## Ti2AlN (0001) [P6_3/mmc]/Mo (111) [Im-3m] stack
r2SCAN+rVV10 results
work of separation (WoS): 4.38 J m⁻²
minimum distance across the interface d_min: 2.42 Å
Φ(film) − Φ(substrate): 0.88 eV

## cubic Laves phase NbCr2, +1.6% uniaxial strain along [001]
PET-OMat-S (machine-learned potential) results
lowest Γ-point phonon frequency excluding acoustic modes (imaginary reported as negative): 185.5 cm⁻¹

## La6SbAs2Te3 (C2/m, No. 12)
r²SCAN results
theoretical density: 6.268 g/cm³
average nearest-neighbor distance ⟨d_NN⟩: 3.153 Å
a: 14.31 Å
unit-cell parameter b: 6.411 Å
lattice parameter c: 9.055 Å
lattice angle β of the conventional cell: 108.4 °

## Na2ZnAlF7 weberite
r2SCAN shifted to the HSE06 gap results
static index of refraction (electronic only): 1.37
ε_∞: 1.89
n at 589 nm: 1.38
optical birefringence (λ → ∞): 0.003
optical anisotropy Δn (589 nm): 0.003
Abbe value: 120

## Sr5CaO6 (C2/m, No. 12), (010) slab, 16.1 Å film
r²SCAN results
γ_surf: 1.28 J m⁻²

## LiBaInO3 (P2_1/m, No. 11)
r2SCAN + spin-orbit coupling results
spin splitting of the valence band: 0.00 meV
spin-splitting parameter α of the valence band: 0.00 eV Å
CB spin splitting: 0.00 meV
conduction-band spin-splitting coefficient α: 0.00 eV Å

## Pd2ZrGa (Pmmn, No. 59)
r²SCAN results
abs. cross section per particle volume (small sphere in water, 400–700 nm): 13 μm²/μm³
abs. cross section per particle volume (small sphere in water, 700–1350 nm): 4.6 μm²/μm³

## Li2U4W4O25 (C2/c, No. 15)
r²SCAN results
energy above hull (E_hull): 0.0 meV per atom
cohesive energy: 6.43 eV atom⁻¹
theoretical density: 7.12 g/cm³
E_form (SOC): -2.783 eV atom⁻¹

## commensurate CDW 1T-TaSe2 (P-1)
r2SCAN+rVV10 results
5d orbital population per Ta atom (occupied states): 3.9
4p orbital population per Se atom (occupied states): 4.3
DOS-weighted average of E − E_F over occupied Se 4p states: -3.60 eV

## Ca9Bi2Te6 (P2_1/c, No. 14), neutral Te-site vacancy
r2SCAN+rVV10 results
ΔM_tot per vacancy: 0.00 μ_B

## Ta6W5Nb (Immm, No. 71), -1.5% biaxial strain in the (001) plane
HSE06 results
volume: 16.7 Å3/atom

## BaSc11Zr4N16 (I4/mmm), (001) surface
r²SCAN results
γ_surf: 0.58 J m⁻²

## NaBa3RuO6 (R-3c)
r²SCAN results
highest phonon frequency ω_max: 624 cm⁻¹
phonon band centre: 268 cm⁻¹
Debye temperature θ_D from the average phonon frequency: 514 K
widest gap in the phonon density of states: 24 cm⁻¹
energy of zero-point lattice vibrations: 49.9 meV per atom
constant-volume specific heat (Cv, 298 K): 0.368 J/g·K

## AgSnGaF6 (P312), -2% biaxial strain in the (11-20) plane
SevenNet-0 (machine-learned potential) results
E_strain: 0.238 meV per atom
mean biaxial stress (tension positive): -0.215 GPa

## RbAuGeS3 (C2/m)
r2SCAN+rVV10 results
E(VB) − E(VB−1): 0.08 eV

## Ba2Sr4As3F2 (I4/mmm, No. 139)
r2SCAN+rVV10 results
unscreened Drude plasma energy: 1.92 eV
minimum principal-axis bare plasma energy ħω_p,min: 0.32 eV
energy of the lowest plasmon mode: 9.23 eV
absorptance averaged over the solar spectrum in the opaque limit: 75 %
fraction of daylight transmitted by a 10-nm-thick film: 65 %
hyperbolic spectral bandwidth Δ(ħω): 0.41 eV

## NdFeGe2 (P-1, No. 2)
r²SCAN results
formation energy: -0.52 eV atom⁻¹

## ZrRh5In2 (I4/mmm)
r²SCAN results
nearest-neighbour bond length d(Rh–In): 2.77 Å
nearest-neighbour Rh–Rh distance: 2.77 Å
nearest-neighbour bond length d(Zr–Rh): 2.77 Å

## amorphous Si0.77N0.17O0.06 (2.220 g/cc)
r2SCAN+rVV10 results
remark: a learned potential made the glass
modulus of elasticity: 107.170 GPa
mean coordination number (MCN): 3.623
average bond length: 2.167 Å
formation energy E_f: -0.297 eV atom⁻¹
pressure: -3.925 GPa

## In4Sn3O12 (100) [P-1] on CaCO3 (21-34) [R-3c]
r2SCAN+rVV10 with HSE06 band edges results
valence-band offset (film minus the substrate): 0.36 eV
conduction-band offset (film minus the substrate): -3.99 eV

## MgAu10 (C2/m, No. 12)
r²SCAN results
imaginary part of the interband dielectric function at 0.5 eV: 138
imaginary part of the interband dielectric function at 0.75 eV: 56
imaginary part of the interband dielectric function at 1 eV: 22
imaginary part of the interband dielectric function at 1.25 eV: 11
imaginary part of the interband dielectric function at 1.5 eV: 6.0
imaginary part of the interband dielectric function at 2 eV: 2.8

## amorphous Ge0.15Sb0.19Te0.66
r2SCAN+D3 results
remark: a learned potential made the glass
energy of formation: 0.020 eV atom⁻¹

## wolframite-type MgMoO4 (P2/c, No. 13), (010) slab, top layer 2 O, then Mg
r²SCAN results
isotropic part of the surface stress tensor (positive for tension): 0.6 N/m

## KCr2SnO8 (P1, No. 1)
r2SCAN+U results
nearest-neighbour bond length d(Cr–O): 1.59 Å
nearest-neighbour bond length d(Sn–O): 1.99 Å
nearest-neighbour bond length d(K–O): 2.92 Å